We ran r²SCAN+rVV10 on C12H16AgBF4N4O2 [P-4] and found that its single-crystal elastic constant C11 is 19.9 GPa, its single-crystal elastic constant C12 is 11.6 GPa, its single-crystal elastic constant C13 is 14.2 GPa, its single-crystal elastic constant C33 is 19.6 GPa, its single-crystal elastic constant C44 is 10.4 GPa and its single-crystal elastic constant C66 is 6.3 GPa.
We ran r²SCAN+rVV10 on C14H18MgO6 [P21/c] and found that its single-crystal elastic constant C44 is 14.3 GPa, its single-crystal elastic constant C55 is 7.8 GPa, its single-crystal elastic constant C66 is 12.7 GPa, its single-crystal elastic constant C15 is 4.1 GPa, its single-crystal elastic constant C25 is 2.4 GPa and its single-crystal elastic constant C35 is -0.2 GPa.
We ran r²SCAN+U on barium titanium oxide (Ba2Ti13O22) [P21] and found that its single-crystal elastic constant C11 is 287 GPa, its single-crystal elastic constant C12 is 105 GPa, its single-crystal elastic constant C13 is 100 GPa, its single-crystal elastic constant C22 is 239 GPa, its single-crystal elastic constant C23 is 105 GPa and its single-crystal elastic constant C33 is 252 GPa.
We ran r²SCAN on La3Mg7Al4 intermetallic [C2/m] and found that its single-crystal elastic constant C11 is 108 GPa, its single-crystal elastic constant C12 is 24.0 GPa, its single-crystal elastic constant C13 is 13.2 GPa, its single-crystal elastic constant C22 is 98.4 GPa, its single-crystal elastic constant C23 is 42.1 GPa and its single-crystal elastic constant C33 is 79.9 GPa.
When NOClF4 [I4cm] is calculated with r²SCAN+rVV10, the single-crystal elastic constant C11 is 42.4 GPa, the single-crystal elastic constant C12 is 34.0 GPa, the single-crystal elastic constant C13 is 18.9 GPa, the single-crystal elastic constant C33 is 24.9 GPa, the single-crystal elastic constant C44 is 8.0 GPa and the single-crystal elastic constant C66 is 12.1 GPa.
When TiV2Mo2 intermetallic [Cmcm] is calculated with r²SCAN, the single-crystal elastic constant C11 is 276 GPa, the single-crystal elastic constant C12 is 140 GPa, the single-crystal elastic constant C13 is 185 GPa, the single-crystal elastic constant C22 is 290 GPa, the single-crystal elastic constant C23 is 147 GPa and the single-crystal elastic constant C33 is 251 GPa.
We ran r²SCAN on ScMnCo intermetallic [Imma] and found that its single-crystal elastic constant C11 is 172 GPa, its single-crystal elastic constant C12 is 33.4 GPa, its single-crystal elastic constant C13 is 80.6 GPa, its single-crystal elastic constant C22 is 211 GPa, its single-crystal elastic constant C23 is 95.9 GPa and its single-crystal elastic constant C33 is 160 GPa.
When rubidium sodium lead oxide (Rb3NaPbO4) [P21/c] is calculated with r²SCAN, the single-crystal elastic constant C11 is 54.4 GPa, the single-crystal elastic constant C12 is 22.6 GPa, the single-crystal elastic constant C13 is 23.9 GPa, the single-crystal elastic constant C22 is 48.9 GPa, the single-crystal elastic constant C23 is 23.1 GPa and the single-crystal elastic constant C33 is 65.9 GPa.
When Ca(OH)I [C2/m] is calculated with r²SCAN+rVV10, the single-crystal elastic constant C44 is 6.7 GPa, the single-crystal elastic constant C55 is 14.0 GPa, the single-crystal elastic constant C66 is 14.5 GPa, the single-crystal elastic constant C15 is 0.6 GPa, the single-crystal elastic constant C25 is 1.7 GPa and the single-crystal elastic constant C35 is 2.0 GPa.
We ran r²SCAN on HfCoGa5 [P4/mmm] and found that its single-crystal elastic constant C11 is 220 GPa, its single-crystal elastic constant C12 is 48.3 GPa, its single-crystal elastic constant C13 is 86.2 GPa, its single-crystal elastic constant C33 is 221 GPa, its single-crystal elastic constant C44 is 55.0 GPa and its single-crystal elastic constant C66 is 53.5 GPa.
We ran r²SCAN on scandium manganese silicide (Sc2Mn3Si4) [P21/c] and found that its single-crystal elastic constant C46 is -5.8 GPa.
We ran r²SCAN on Sc2Pd3Zn4 [C2/m] and found that its single-crystal elastic constant C44 is 58.3 GPa, its single-crystal elastic constant C55 is 38.2 GPa, its single-crystal elastic constant C66 is 71.9 GPa, its single-crystal elastic constant C15 is 26.6 GPa, its single-crystal elastic constant C25 is 1.1 GPa and its single-crystal elastic constant C35 is -14.6 GPa.
We ran r²SCAN on ZrIn2Al [I4/mmm] and found that its single-crystal elastic constant C11 is 162 GPa, its single-crystal elastic constant C12 is 82.9 GPa, its single-crystal elastic constant C13 is 45.1 GPa, its single-crystal elastic constant C33 is 168 GPa, its single-crystal elastic constant C44 is 68.4 GPa and its single-crystal elastic constant C66 is 95.5 GPa.
We ran r²SCAN+rVV10 on yttrium bismuth arsenide (Y5Bi4As) [I4/mmm] and found that its single-crystal elastic constant C11 is 113 GPa, its single-crystal elastic constant C12 is 57.5 GPa, its single-crystal elastic constant C13 is 19.0 GPa, its single-crystal elastic constant C33 is 153 GPa, its single-crystal elastic constant C44 is 27.5 GPa and its single-crystal elastic constant C66 is 67.5 GPa.
When hafnium nickel silicide (HfNi2Si2) [I4/mmm] is calculated with r²SCAN, the single-crystal elastic constant C11 is 276 GPa, the single-crystal elastic constant C12 is 123 GPa, the single-crystal elastic constant C13 is 156 GPa, the single-crystal elastic constant C33 is 301 GPa, the single-crystal elastic constant C44 is 103 GPa and the single-crystal elastic constant C66 is 92.6 GPa.
When mercury zinc sulfide (Hg2ZnS3) [Cmc21] is calculated with r²SCAN, the single-crystal elastic constant C11 is 92.8 GPa, the single-crystal elastic constant C12 is 53.9 GPa, the single-crystal elastic constant C13 is 43.5 GPa, the single-crystal elastic constant C22 is 94.1 GPa, the single-crystal elastic constant C23 is 44.6 GPa and the single-crystal elastic constant C33 is 108 GPa.
We ran r²SCAN on MgZr3Rh4 intermetallic [R-3m] (remark: elastically unstable) and found that its single-crystal elastic constant C11 is 217 GPa, its single-crystal elastic constant C12 is 148 GPa, its single-crystal elastic constant C13 is 120 GPa, its single-crystal elastic constant C33 is 244 GPa, its single-crystal elastic constant C44 is 3.9 GPa and its single-crystal elastic constant C14 is -28.6 GPa.
We ran r²SCAN on lanthanum rhodium gallium silicide (La3Rh4Ga2Si2) [Immm] and found that its single-crystal elastic constant C44 is 40.0 GPa, its single-crystal elastic constant C55 is 38.9 GPa and its single-crystal elastic constant C66 is 56.1 GPa.
We ran r²SCAN on ordered Ba0.75Sr0.25MgF4 [Cm] and found that its single-crystal elastic constant C44 is 49.1 GPa, its single-crystal elastic constant C55 is 31.8 GPa, its single-crystal elastic constant C66 is 39.6 GPa, its single-crystal elastic constant C15 is -5.4 GPa, its single-crystal elastic constant C25 is -15.4 GPa and its single-crystal elastic constant C35 is -4.6 GPa.
When Ag2Zn6Ga3 intermetallic [P-1] is calculated with r²SCAN, the single-crystal elastic constant C45 is 3.4 GPa, the single-crystal elastic constant C46 is 11.1 GPa and the single-crystal elastic constant C56 is 13.8 GPa.
When rubidium silver rhodium fluoride (Rb2AgRhF6) [Fm-3m] is calculated with r²SCAN, the single-crystal elastic constant C11 is 98.2 GPa, the single-crystal elastic constant C12 is 36.5 GPa and the single-crystal elastic constant C44 is 12.8 GPa.
We ran r²SCAN on CaMg3GeN4 [Cm] and found that its single-crystal elastic constant C46 is 8.1 GPa.
When titanium silicide (Ti3Si) [I-4] is calculated with r²SCAN, the single-crystal elastic constant C11 is 215 GPa, the single-crystal elastic constant C12 is 110 GPa, the single-crystal elastic constant C13 is 69.8 GPa, the single-crystal elastic constant C33 is 240 GPa, the single-crystal elastic constant C44 is 61.2 GPa and the single-crystal elastic constant C66 is 71.5 GPa.
When magnesium palladium telluride (MgPd7Te2) [I4/mmm] is calculated with r²SCAN, the single-crystal elastic constant C11 is 151 GPa, the single-crystal elastic constant C12 is 110 GPa, the single-crystal elastic constant C13 is 116 GPa, the single-crystal elastic constant C33 is 164 GPa, the single-crystal elastic constant C44 is 58.2 GPa and the single-crystal elastic constant C66 is 48.9 GPa.
When SrRhO2 [Cmcm] is calculated with r²SCAN (remark: elastically unstable), the single-crystal elastic constant C44 is 28.2 GPa, the single-crystal elastic constant C55 is -29.5 GPa and the single-crystal elastic constant C66 is 43.2 GPa.
We ran r²SCAN+rVV10 on ordered Ba1.5Sr0.5LaTe3 [C2/m] and found that its single-crystal elastic constant C11 is 70.1 GPa, its single-crystal elastic constant C12 is 20.9 GPa, its single-crystal elastic constant C13 is 32.7 GPa, its single-crystal elastic constant C22 is 70.4 GPa, its single-crystal elastic constant C23 is 32.7 GPa and its single-crystal elastic constant C33 is 61.0 GPa.
We ran r²SCAN+U on Sr2FeAsO6 [Fm-3m] and found that its single-crystal elastic constant C11 is 297 GPa, its single-crystal elastic constant C12 is 118 GPa and its single-crystal elastic constant C44 is 130 GPa.
We ran r²SCAN+U on calcium iron oxide (Ca2Fe3O8) [P-1] and found that its single-crystal elastic constant C11 is 209 GPa, its single-crystal elastic constant C12 is 110 GPa, its single-crystal elastic constant C13 is 71.6 GPa, its single-crystal elastic constant C22 is 195 GPa, its single-crystal elastic constant C23 is 77.7 GPa and its single-crystal elastic constant C33 is 194 GPa.
We ran r²SCAN+rVV10 on barium yttrium silver selenide (BaYAgSe3) [P21/m] and found that its single-crystal elastic constant C44 is 27.0 GPa, its single-crystal elastic constant C55 is 20.0 GPa, its single-crystal elastic constant C66 is 39.5 GPa, its single-crystal elastic constant C15 is -7.4 GPa, its single-crystal elastic constant C25 is 0.3 GPa and its single-crystal elastic constant C35 is 0.6 GPa.
We ran r²SCAN+U on Cr2P4O13 [P21/c] and found that its single-crystal elastic constant C44 is 55.3 GPa, its single-crystal elastic constant C55 is 50.3 GPa, its single-crystal elastic constant C66 is 88.8 GPa, its single-crystal elastic constant C15 is 15.2 GPa, its single-crystal elastic constant C25 is -1.8 GPa and its single-crystal elastic constant C35 is 8.1 GPa.
When MgZn2Ga3 intermetallic [Cmmm] is calculated with r²SCAN, the single-crystal elastic constant C44 is 8.8 GPa, the single-crystal elastic constant C55 is 9.3 GPa and the single-crystal elastic constant C66 is 15.8 GPa.
When ordered Hg0.5Cd0.5Te [Cm] is calculated with r²SCAN+rVV10, the single-crystal elastic constant C44 is 11.6 GPa, the single-crystal elastic constant C55 is 16.3 GPa, the single-crystal elastic constant C66 is 11.0 GPa, the single-crystal elastic constant C15 is 6.5 GPa, the single-crystal elastic constant C25 is -3.1 GPa and the single-crystal elastic constant C35 is -1.0 GPa.